First-principles data

| formula | space group | functional | remark | energy relative to the P2/c structure [meV/atom] |
|---|---|---|---|---|
| HfTiTe4 | Imma | r2SCAN+rVV10 | doubtful: it includes the strain energy of another functional's geometry | 28.14 |